Calculated properties

[SCAN] NbNiSi (Imma, No. 74): volume of the unit cell = 154.7 Å³, number of formula units Z = 4
[r²SCAN] HfZr4N5 (R-3m, No. 166): unit cell volume (hexagonal axes) = 359.7 Å³, number of atoms in the cell = 30
[HSE06] CaZn2SiAs (I4mm): volume of the unit cell (10 atoms) = 194.5 Å³, volume per atom = 19.45 Å³
[r²SCAN] La3Ag3Al2 (Pmmm): volume of the conventional unit cell (Z = 1) = 202.4 Å³
[r²SCAN] Pb2AlNbO6 (Fm-3m, No. 225): unit cell volume = 482.9 Å³, number of atoms in the cell = 40
[SevenNet-0 (machine-learned potential)] VMo3B4 (Pm, No. 6): cell volume = 81.23 Å³, number of atoms in the cell = 8
[HSE06] BaCu2BP (I4mm, No. 107): conventional cell volume = 178.2 Å³, number of formula units Z = 2, volume per atom = 17.82 Å³
[PBE] Ba3Mg2Zr3Sb10 (Amm2, No. 38): volume of the unit cell = 1025 Å³, number of atoms in the cell = 36
[LDA] PbSrAsBr (R3m, No. 160): cell volume V (hexagonal axes, 12 atoms) = 361.9 Å³
[r2SCAN+rVV10] Sr2HgSbP (Cmc21): conventional cell volume (Z = 4) = 592.6 Å³, volume per atom = 29.63 Å³
[PBEsol] antiperovskite Sr3PbO: unit-cell volume (5 atoms) = 133.9 Å³
[PBE] GeC (P-6m2, No. 187): volume of the conventional unit cell (Z = 1) = 22.68 Å³
[EAM (force field)] PtPd6Au2 (C2/m, No. 12): cell volume (Z = 2) = 273.4 Å³
[PET-MAD-S 1.6 (machine-learned potential)] Ag3Cd2HgP3S12 (C2, No. 5): volume of the conventional unit cell (Z = 2) = 1032 Å³
[r²SCAN] Sc7Rh2Se2 (Imm2, No. 44): volume of the unit cell = 445.6 Å³, number of formula units Z = 2, volume per atom = 20.25 Å³
[GFN1-xTB (tight binding)] Pb4SeTe2S (Cmmm): unit cell volume = 442.8 Å³, number of formula units Z = 2, volume per atom = 27.68 Å³